r²SCAN+U predicts that orthorhombic BaSm2CoO5 in Immm (remark: 4f levels left out) has an energy above hull (E_hull) of 0.0 meV per atom, a mass density of 7.33 g cm⁻³ and a net magnetisation without the 4f contribution of 0.00 μB per formula unit.
r²SCAN+rVV10 predicts that orthorhombic KSr2USe5 in Immm has an avg. Bader vol. (K) of 25.9 Å3, an avg. Bader vol. (Sr) of 21.0 Å3, an avg. Bader vol. (U) of 18.8 Å3 and an avg. Bader vol. (Se) of 41.6 Å3.
r2SCAN predicts that a neutral Nb vacancy defect in rhombohedral Nb6Zn7 in R-3m (site 6c at 0 0 0.35, Nb-rich) has an unrelaxed formation energy E_f of 2.84 eV and a ΔM_net of 0.0 μ_B.
r²SCAN+rVV10 shifted to the HSE06 gap predicts that orthorhombic CuC2O4·3H2O in Pcca has a direct optical absorption onset E_onset at 1 μm⁻¹ of 3.91 eV, a calculated energy difference ΔE (absorption onset minus band gap) of 0.01 eV, a direct optical absorption onset E_onset at 10 μm⁻¹ of 3.92 eV, an absorption coefficient at 589 nm from direct transitions of 0.00 per μm and a maximum theoretical PV efficiency for a 0.5-micrometer-thick absorber (direct absorption only) of 0.1 %.
In the lab, K4P2O7 (phase not stated) shows a formation enthalpy of -3202 kJ/mol, or -2.553 eV/atom. r2SCAN predicts that K4P2O7 in P63/mmc has a formation energy of -2.4 eV atom⁻¹.
r2SCAN predicts that monoclinic Y6C3SeS2 in C2/m has an energy offset between the first and second valence bands of 0.00 eV.
r2SCAN predicts that MgIr2Si in Fm-3m has an orbital-resolved DOS at E_F for Ir 5d (eV⁻¹ per Ir atom) of 0.31 and an orbital-resolved DOS at E_F for Si 3p (eV⁻¹ per Si atom) of 0.11.
HISS predicts that orthorhombic AlGa3C2O2 in Fmm2 has a mean atomic volume of 12 Å³ per atom.